[r2SCAN meta-GGA] InNiRu2Sc4 (No. 166): distance to the convex hull = 82 meV atom⁻¹, cohesive energy per atom = 5.01 eV atom⁻¹, density of states at the Fermi level = 0.39 per eV per atom, γ_band = 7.44 mJ/(mol K²), volumetric mass density = 6.60 g/cm³
[r2SCAN meta-GGA] HfZr5 (No. 65): distance to the convex hull = 87 meV atom⁻¹, cohesive energy per atom = 5.73 eV atom⁻¹, density of states at the Fermi level = 1.43 per eV per atom, γ_band = 20.22 mJ/(mol K²), volumetric mass density = 7.58 g/cm³, SOC-corrected formation energy = 0.070 eV atom⁻¹
[r2SCAN meta-GGA] Ti3W (No. 225): distance to the convex hull = 81 meV atom⁻¹, cohesive energy per atom = 5.45 eV atom⁻¹, density of states at the Fermi level = 1.38 per eV per atom, γ_band = 12.96 mJ/(mol K²), volumetric mass density = 8.23 g/cm³, SOC-corrected formation energy = 0.061 eV atom⁻¹
[r2SCAN meta-GGA] IrNiZnZr (No. 119): distance to the convex hull = 67 meV atom⁻¹, cohesive energy per atom = 5.31 eV atom⁻¹, density of states at the Fermi level = 0.32 per eV per atom, γ_band = 2.96 mJ/(mol K²), volumetric mass density = 11.39 g/cm³, SOC-corrected formation energy = -0.566 eV atom⁻¹
[r2SCAN meta-GGA] Cu2Ga3In (No. 115): distance to the convex hull = 33 meV atom⁻¹, cohesive energy per atom = 3.18 eV atom⁻¹, density of states at the Fermi level = 0.29 per eV per atom, γ_band = 4.14 mJ/(mol K²), volumetric mass density = 7.28 g/cm³
[r2SCAN meta-GGA] CrNiSb2 (P-3m1): distance to the convex hull = 44 meV atom⁻¹, cohesive energy per atom = 3.46 eV atom⁻¹, density of states at the Fermi level = 0.45 per eV per atom, γ_band = 4.20 mJ/(mol K²), volumetric mass density = 7.65 g/cm³, SOC-corrected formation energy = -0.154 eV atom⁻¹
[r2SCAN meta-GGA] Rh3Sr2 (No. 64): distance to the convex hull = 8 meV atom⁻¹, cohesive energy per atom = 4.24 eV atom⁻¹, density of states at the Fermi level = 0.66 per eV per atom, γ_band = 7.70 mJ/(mol K²), volumetric mass density = 7.16 g/cm³
[r2SCAN meta-GGA] OPt2Zr4 (No. 139): distance to the convex hull = 87 meV atom⁻¹, cohesive energy per atom = 6.74 eV atom⁻¹, density of states at the Fermi level = 0.37 per eV per atom, γ_band = 6.16 mJ/(mol K²), volumetric mass density = 9.84 g/cm³, SOC-corrected formation energy = -1.462 eV atom⁻¹
[r2SCAN meta-GGA] B2HfIr5Sc2 (No. 127): distance to the convex hull = 14 meV atom⁻¹, cohesive energy per atom = 7.20 eV atom⁻¹, density of states at the Fermi level = 0.20 per eV per atom, γ_band = 4.7 mJ/(mol K²), volumetric mass density = 14.63 g/cm³, SOC-corrected formation energy = -0.948 eV atom⁻¹
[r2SCAN meta-GGA] Al3Ca2Rh (No. 194): distance to the convex hull = 1 meV atom⁻¹, cohesive energy per atom = 4.01 eV atom⁻¹, density of states at the Fermi level = 0.49 per eV per atom, γ_band = 6.90 mJ/(mol K²), volumetric mass density = 3.71 g/cm³
[r2SCAN meta-GGA] Ag3CaSc2 (No. 123): distance to the convex hull = 16 meV atom⁻¹, cohesive energy per atom = 3.39 eV atom⁻¹, density of states at the Fermi level = 0.71 per eV per atom, γ_band = 10.08 mJ/(mol K²), volumetric mass density = 5.85 g/cm³
[r²SCAN+U] CrGa2NiO6 (No. 15): distance to the convex hull = 70 meV atom⁻¹, density of states at the Fermi level = 0.03 per eV per atom, γ_band = 0.8 mJ/(mol K²), volumetric mass density = 5.48 g/cm³